First-principles data

tetragonal ordered CuGa0.5Al1.5 in P-4m2, no. 115; r²SCAN; K_0: 105 GPa